crystal  space group  case  functional  remark  result
Ca2NiPdO6  R-3  R-3 order with 100% unlike pairs  PBEsol+U  -  hole mass (harmonic mean over directions) 4.544 m_e
CsNaS  P6_3/mmc, no. 194  -  DFT-LDA  doubtful  hole mass (harmonic mean over directions) 0.655 m_e
Cs6BiSbSe6  R3m, no. 160  -  DFT (PBEsol)  -  hole mass (harmonic mean over directions) 1.725 m_e; shear modulus (Hill average) 5.41 GPa; Young's modulus (Hill average) 14.06 GPa; elastic constant C11 15.71 GPa; elastic constant C12 4.91 GPa
Ba3ZnO4  R-3c, no. 167  -  r2SCAN meta-GGA  -  hole mass (harmonic mean over directions) 1.084 m_e
ordered Cd0.2Zn0.8Te  P3m1, no. 156  -  DFT (PBEsol)  -  hole mass (harmonic mean over directions) 0.288 m_e; shear modulus (Hill average) 20.82 GPa; Young's modulus (Hill average) 54.51 GPa; elastic constant C11 76.19 GPa; elastic constant C12 35.29 GPa
Na2Ba2UO2S4  P-1, no. 2  +3.6% uniaxial strain along [001]  r2SCAN+D3(BJ)  -  hole mass (harmonic mean over directions) 1.461 m_e; energy relative to the unstrained cell 3.759 meV/atom; uniaxial stress, positive in tension 1.511 GPa
RbTlCuAuI4  C2, no. 5  -  r2SCAN+D3(BJ)  -  hole mass (harmonic mean over directions) 1.759 m_e
Sn2InSbTe5  Cmc2_1, no. 36  -  vdW-DF-C09  -  hole mass (harmonic mean over directions) 0.327 m_e
GeSb2Te4 (GST-124)  -  2D sheet, -1% uniaxial strain along a shortest lattice vector  DFT (PBEsol)  -  hole mass (harmonic mean over directions) 0.227 m_e; energy relative to the unstrained cell 0.720 meV/atom; uniaxial stress, positive in tension -0.925 N/m
Pb2Y2ZnW2O12  R-3, no. 148  +0.5% biaxial strain in the (0001) plane  DFT (PBEsol)  -  hole mass (harmonic mean over directions) 0.949 m_e; energy relative to the unstrained cell 0.465 meV/atom; mean in-plane stress, positive in tension 1.438 GPa
ordered MgMo0.75W0.25N2  Imm2, no. 44  -  DFT (PBEsol)  -  hole mass (harmonic mean over directions) 0.400 m_e
Al4GeO4  Cmc21  -  DFT (PBEsol)  doubtful  hole mass (harmonic mean over directions) 3.918 m_e